Computed values

Formula  Space group  Method  Remark  Result
FeSi-type PdAl  -  MS2  -  cell volume V 114.4 Å³; number of formula units Z 4
cubic HfSi  Fm$\bar{3}$m  GGA-PBE  -  cell volume V 153.6 Å³; number of atoms in the cell 8; volume per atom 19.20 Å³
Ti6MoAl5  Cmmm  GGA-PBEsol  -  cell volume V (24 atoms) 375.8 Å³
tetragonal HfVTa$_4$Si$_4$  P4/m  r²SCAN  -  cell volume V 155.4 Å³; number of atoms in the cell 10; volume per atom 15.54 Å³
monoclinic BiAsO$_3$  Pc  r2SCAN+D4  -  cell volume V (Z = 4) 312.0 Å³; volume per atom 15.60 Å³
tetragonal In$_2$AlTe$_4$  I$\bar{4}$  r²SCAN  -  cell volume V 511.2 Å³; number of formula units Z 2
tetragonal FePb$_2$  P4$_2$/mnm  GGA-PBE  doubtful  cell volume V (6 atoms) 149.7 Å³
hexagonal ZrTiGe  P$\bar{6}$2m  LDA  -  cell volume V 154.5 Å³; number of formula units Z 3; volume per atom 17.17 Å³
VCu2  Cmcm  GGA-PBEsol  -  cell volume V 144.5 Å³; number of atoms in the cell 12
PaFeC2  P4/nmm  r²SCAN  -  cell volume V (Z = 2) 95.44 Å³
orthorhombic MgNi$_5$P$_3$  Cmcm  r²SCAN  -  cell volume V 456.5 Å³; number of formula units Z 4
RuCl2F2  P21/c  r2SCAN+rVV10  -  cell volume V 195.0 Å³; number of formula units Z 2